First-principles data

Crystal & Symmetry & Functional & Result \\
\hline
hexagonal TiB$_2$ & - & r²SCAN+rVV10 & unit-cell volume (Z = 1) 25.44 Å³ \\
orthorhombic AlAgTe$_2$ & Pmn2$_1$ & r2SCAN & unit cell volume 248.0 Å³; number of atoms in the cell 8 \\
normal spinel Ga$_2$MgO$_4$ & - & BEEF-vdW & conventional cell volume 607.3 Å³; number of formula units Z 8; volume per atom 10.85 Å³ \\
rhombohedral ZnRu$_4$Ta$_3$ & R$\bar{3}$m & r2SCAN & conventional cell volume (hexagonal axes, Z = 3) 361.9 Å³ \\
zinc-blende CdTe & F-43m & MS2 & cell volume (8 atoms) 273.8 Å³; volume per atom 34.23 Å³ \\
tetragonal Al$_5$Ni$_3$Pt$_2$ & P4/mmm & SevenNet-0 (machine-learned potential) & conventional cell volume (Z = 1) 131.0 Å³ \\
orthorhombic Ta$_2$Zn$_2$NF$_{11}$ & Cmme & HSE06 & volume of the conventional unit cell (128 atoms) 2010 Å³ \\
tetragonal Pd$_4$S & P$\bar{4}$2$_1$c & rev-vdW-DF2 & cell volume V 148.6 Å³; number of atoms in the cell 10 \\